First-principles data

Li$_{2}$CdSiS$_{4}$ (Pmn2$_{1}$) was studied in r2SCAN+rVV10, where its mean atomic volume equals 20.3 Å³/atom. ScSbO$_{4}$ (Cmmm) was studied in DFT (r2SCAN), where its crystal density equals 5.38 g cm⁻³, its E$_{hull}$ (compound itself excluded from the hull) equals -83 meV/atom and its crystal binding energy relative to isolated atoms equals 5.54 eV/atom. BeZnS$_{2}$ (P6$_{3}$mc) was studied in DFT (PBEsol), where its static dielectric constant ε$_{0}$ equals 8.2. LuGaS$_{2}$ (P6$_{3}$/mmc) was studied in hybrid DFT (HSE06), where its calculated direct gap E$_{g}$^dir equals 2.92 eV, its crystal density equals 5.51 g cm⁻³ and its E$_{hull}$ (compound itself excluded from the hull) equals 146 meV/atom. CdHgSeTe (P3m1) was studied in DFT (PBEsol), where its lowest zone-center optical phonon frequency (negative if imaginary) equals 22.94 cm-1. hexagonal MoP ((10-10) in-plane biaxial strain of +3%) was studied in PET-OMat-S (machine-learned potential), where its lowest zone-center optical phonon frequency (negative if imaginary) equals 323.6 cm-1. Ba2SbBSe5 (C2) (gap: HSE06, wavelength: 589, thickness: 500) was studied in r2SCAN+rVV10 with independent particles and HSE06's gap, where its electronic contribution to the relative permittivity at the independent-particle level equals 5.84. Within DFT (r2SCAN), LiLa3O (Pm-3m) is found to have a crystal density of 5.48 g cm⁻³, an E$_{hull}$ (compound itself excluded from the hull) of 74 meV/atom, a crystal binding energy relative to isolated atoms of 4.40 eV/atom and a density of states at the Fermi level of 0.97 per eV per atom. CuCrO$_{4}$ (Cmcm) was studied in DFT (PBE), where its E$_{form}$ equals -1.32 eV/atom. Within hybrid DFT (HSE06), Na3H3Se2S (P3m1) is found to have a calculated direct gap E$_{g}$^dir of 3.76 eV. Within PET-OMAD, Hf$_{6}$N (R-3) is found to have an isochore slope dP/dT at room temperature computed with a machine-learned force field of 2.39 MPa/K. Within HSE06@PBE, ZrCl4 (P2/c) (-3.6% biaxial strain in the (001) plane) is found to have a calculated E$_{gap}$ of 5.13 eV. Within r2SCAN+rVV10, Ag3NbTe4 (P-43m) is found to have a static dielectric constant ε$_{0}$ of 7.7. NaPa$_{3}$O$_{8}$ (C2/m) (gap: HSE06, wavelength: 589, thickness: 500) was studied in r2SCAN+rVV10 with independent particles and HSE06's gap, where absorption reaches 1 per μm (remark: by direct transitions alone, 0.14 eV above the indirect gap), where its E(α = 1 μm⁻¹) equals 4.84 eV. Within DFT (r2SCAN), SrHgBi (P-6m2) is found to have an E$_{form}$ of -0.54 eV/atom. Within DFT (PBEsol), GeSi3 (Cm) is found to have a calculated smallest valence-to-conduction band gap at the same k-point of 0.554 eV.